Computed values

| Formula | Symmetry | Case | Functional | Remark | Result |
|---|---|---|---|---|---|
| InHg2CuTeS3 | P1, #1 | - | MACE-MPA-0 (machine-learned potential) | - | modulus of rigidity (Hill average) 15.61 GPa; Young's modulus (Voigt–Reuss–Hill average) 42.06 GPa; ν_VRH 0.347; longitudinal wave speed c_L in a polycrystal 3.268 km/s; transverse acoustic velocity v_T in polycrystalline form 1.580 km/s; θ_D from elastic constants 176.9 K |
| InCo6Sb | P4/mmm, #123 | - | PET-OMat-S (machine-learned potential) | - | modulus of rigidity (Hill average) 45.24 GPa; Young's modulus (Voigt–Reuss–Hill average) 123.0 GPa; elastic stiffness coefficient c11 174.9 GPa; elastic stiffness coefficient c12 136.8 GPa; elastic stiffness coefficient c13 130.3 GPa; elastic stiffness coefficient c33 172.3 GPa |
| Pt4CoNi | P4/mmm | 1 + 1 superlattice | SevenNet-l3i5 (machine-learned potential) | - | modulus of rigidity (Hill average) 84.58 GPa; Young's modulus (Voigt–Reuss–Hill average) 224.6 GPa; ν_VRH 0.328; longitudinal wave speed c_L in a polycrystal 4.280 km/s; transverse acoustic velocity v_T in polycrystalline form 2.167 km/s; θ_D from elastic constants 301.5 K |
| Ta3Co4Al | P4/mmm | - | EAM (force field) | - | modulus of rigidity (Hill average) 36.67 GPa; Young's modulus (Voigt–Reuss–Hill average) 102.4 GPa; elastic stiffness coefficient c11 161.1 GPa; elastic stiffness coefficient c12 156.2 GPa; elastic stiffness coefficient c13 179.2 GPa; elastic stiffness coefficient c33 253.6 GPa |
| Al3InSb2As2 | Amm2, #38 | - | SevenNet-0 (machine-learned potential) | - | modulus of rigidity (Hill average) 20.28 GPa; Young's modulus (Voigt–Reuss–Hill average) 54.01 GPa; ν_VRH 0.331; empirical-model Hv 3.063 GPa; longitudinal wave speed c_L in a polycrystal 4.299 km/s; transverse acoustic velocity v_T in polycrystalline form 2.159 km/s |
| TiAgNaF6 | P312, #149 | - | SevenNet-l3i5+D3(BJ) (machine-learned potential) | - | modulus of rigidity (Hill average) 10.75 GPa; Young's modulus (Voigt–Reuss–Hill average) 28.98 GPa; elastic stiffness coefficient c11 56.78 GPa; elastic stiffness coefficient c12 35.74 GPa; elastic stiffness coefficient c13 20.65 GPa; elastic stiffness coefficient c33 34.64 GPa |
| InHg2CsSe4 | I222, #23 | - | DFT (PBEsol) | - | modulus of rigidity (Hill average) 8.28 GPa; Young's modulus (Voigt–Reuss–Hill average) 21.07 GPa; ν_VRH 0.273; longitudinal wave speed c_L in a polycrystal 2.088 km/s; transverse acoustic velocity v_T in polycrystalline form 1.166 km/s |
| Al2Hg2FeMn3 | Fmmm, #69 | - | MACE-MPA-0 (machine-learned potential) | - | modulus of rigidity (Hill average) 57.70 GPa; Young's modulus (Voigt–Reuss–Hill average) 147.2 GPa; ν_VRH 0.276; longitudinal wave speed c_L in a polycrystal 4.511 km/s; transverse acoustic velocity v_T in polycrystalline form 2.510 km/s; θ_D from elastic constants 335.1 K |
| AlMoNb2 | Ama2, #40 | - | PET-OMAD-S (machine-learned potential) | - | modulus of rigidity (Hill average) 72.17 GPa; Young's modulus (Voigt–Reuss–Hill average) 188.9 GPa; Γ-point frequency of the computational cell's topmost phonon branch 311.8 cm-1; ν_VRH 0.309; longitudinal wave speed c_L in a polycrystal 5.751 km/s; transverse acoustic velocity v_T in polycrystalline form 3.025 km/s |
| Ag9InSn2 | P-6m2 | - | PET-OMat-S (machine-learned potential) | - | modulus of rigidity (Hill average) 12.21 GPa; Young's modulus (Voigt–Reuss–Hill average) 34.65 GPa; elastic stiffness coefficient c11 88.93 GPa; elastic stiffness coefficient c12 75.41 GPa; elastic stiffness coefficient c13 46.18 GPa; elastic stiffness coefficient c33 127.7 GPa |
| CuAl2Mo | P4/mmm, #123 | - | EAM (force field) | doubtful: it relaxed to a cell whose proportions differ from the given one's by over 8% | modulus of rigidity (Hill average) 31.95 GPa; Young's modulus (Voigt–Reuss–Hill average) 87.14 GPa; elastic stiffness coefficient c11 174.9 GPa; elastic stiffness coefficient c12 54.44 GPa; elastic stiffness coefficient c13 87.66 GPa; elastic stiffness coefficient c33 150.2 GPa |
| Ag2CaGeS4 | I222, #23 | - | DFT (PBEsol) | - | modulus of rigidity (Hill average) 12.23 GPa; Young's modulus (Voigt–Reuss–Hill average) 33.87 GPa; ν_VRH 0.384; longitudinal wave speed c_L in a polycrystal 3.792 km/s; transverse acoustic velocity v_T in polycrystalline form 1.645 km/s; θ_D from elastic constants 200.6 K |